Computed values

Tl3U3NpS8 [R-3m] by r2SCAN+rVV10 -> magnitude of the spin contribution to the uranium magnetic moment in the presence of SOC 2.20 μB, magnitude of the spin contribution to the neptunium magnetic moment in the presence of SOC 3.40 μB, total spin magnetization with SOC 11.51 μB per formula unit
Ag2HfF7 [C2/c] by r2SCAN -> elastic modulus c11 206 GPa, elastic modulus c12 88.2 GPa, elastic modulus c13 40.5 GPa, elastic modulus c22 125 GPa, elastic modulus c23 43.3 GPa, elastic modulus c33 103 GPa
Fr5BrClI3 [P-1], P1-ordered, unlike-pair fraction 42% by PET-MAD-S 1.6 (machine-learned potential) -> isotropic aggregate VS 0.933 km s⁻¹, θD from the mean sound velocity 81.41 K
HfTi4Mn [C2/m], (001) plane strained biaxially by -2.4% by r2SCAN -> DOS within ~0.2 eV of EF 0.740 states/eV per atom, elastic strain energy 16.34 meV/atom, average in-plane stress (σxx + σyy)/2 (tensile > 0) -6.747 GPa
CaMn7O12 [Im-3], neutral v_Mn center, Mn-rich chemical potential, lattice site 8c, frac. coords. [0.25, 0.25, 0.25] by r2SCAN+U -> formation energy 4.88 eV
V2SSe2Te [P3m1] by r2SCAN+rVV10+SOC -> magnetic moment 0.40 μB per atom
Ge6SSe3Te2 [Pmm2] by LDA (remark: doubtful: it includes the strain energy of another functional's geometry) -> heat of formation -0.16 eV atom⁻¹
Ta4Cu2N [Fd-3m] by r2SCAN -> minimum Ta–N interatomic distance 2.18 Å, minimum Ta–Cu interatomic distance 2.52 Å
BaTb2ZnO5 [Pnma], at 300 K by r2SCAN -> lattice heat conductivity 3.6 W m-1 K-1, κL (isotopically pure) 3.6 W m-1 K-1, phonon thermal conductivity κph in grains of size 100 nm 2.6 W m-1 K-1, phonon thermal diffusivity Dph 1.4 mm²/s, CV per unit volume 2.51 MJ/(m³ K), heat-capacity-weighted anharmonic linewidth-to-frequency ratio in percent 3.0
zinc-blende SiGe, nearest-neighbor C_Si–v_Ge pair, chemically ordered alloy by r2SCAN (remark: C_Si–v_Ge(0) can rearrange into a lower defect; C_Si–v_Ge(-1) can rearrange into a lower defect) -> (0/-1) defect level above the top of the valence band 0.26 eV
Mg3PdPt2 [P4/mmm] by r2SCAN -> heat of formation -0.85 eV atom⁻¹
zeta-Fe2N-type divanadium carbide by r2SCAN -> magnetic moment 0.00 μB per atom
ZrSi3CGe3 [P3m1] by PBEsol -> heat of formation 0.01 eV atom⁻¹
CoNi [C2/m] by PBEsol -> cell parameter a 9.009 Å, lattice parameter b 2.442 Å, c-axis length 4.271 Å, ρ_calc 9.419 g/cc, average nearest-neighbor distance ⟨dNN⟩ 2.434 Å, lattice angle β of the conventional cell 118.0 °
NdCu3Ru4O12 [Im-3] by r2SCAN (remark: 4f levels left out) -> calculated bandgap 0.00 eV
Li3AlN2 (lithium aluminum nitride) [Ia-3] by r2SCAN -> ρ_calc 2.41 g/cc, energy relative to competing phases -154 meV/atom, E_coh per atom 3.98 eV atom⁻¹; vs measured: density 2.33 g/cm³ (antifluorite type)